Ca₂AsPS₆ (space group R3, rhombohedral) by rVV10 → unit cell volume (hexagonal axes) 733.6 Å³, number of atoms in the cell 30
Ag₂Pd₄Sr₃Ba (space group C2, monoclinic) by GAM → cell volume (20 atoms) 561.0 Å³
AgRh₂Sc (space group P4/mmm, tetragonal) by PBEsol → cell volume V 61.17 Å³, number of atoms in the cell 4
Ra2SnTe2S2 (space group P21/m) by r2SCAN+rVV10 → volume of the conventional unit cell (Z = 2) 493.9 Å³
Zr₂CeNa₃S₆ (space group C2/m, monoclinic) by r²SCAN → unit cell volume (24 atoms) 516.7 Å³
CuAg₃I₄ (space group I4̄2m, tetragonal) by r2SCAN+rVV10 → unit cell volume 518.7 Å³, number of atoms in the cell 16
GaPtMg (space group P6₃/mmc, hexagonal) by r²SCAN → cell volume (6 atoms) 96.94 Å³
AlGaSc₄N₆ (space group C2/m, monoclinic) by r²SCAN → unit cell volume 252.5 Å³, number of atoms in the cell 24, volume per atom 10.52 Å³
Mn₂La₂GeO₉ (space group C2/m, monoclinic) by PBE+U → unit cell volume (56 atoms) 705.0 Å³
AlAsO₄ (aluminum arsenate) (space group C222₁, orthorhombic) by PBEsol → unit cell volume (Z = 4) 371.2 Å³
In₂TeSe (space group R3m, rhombohedral) by r²SCAN → unit cell volume (hexagonal axes) 408.0 Å³, number of formula units Z 3
(As4S6)(S8)3 (space group P1) by r2SCAN+D4 → unit cell volume (Z = 1) 957.1 Å³